Calculated properties

When rock-salt ScP (space group Fm-3m) is calculated with PET-OMAD-S (machine-learned potential), the conventional cell volume is 144.4 Å³, the number of atoms in the cell is 8 and the volume per atom is 18.05 Å³. We ran PBEsol on PtPdRb4C4 (space group C2/m, #12) and found that its volume of the conventional unit cell is 513.2 Å³ and its number of atoms in the cell is 20.